DFT results

Within r2SCAN meta-GGA, VAl (space group P21/m) is found to have a V 3d partial density of states at the Fermi level per eV per V atom of 0.064 and an Al 3p partial density of states at the Fermi level per eV per Al atom of 0.016.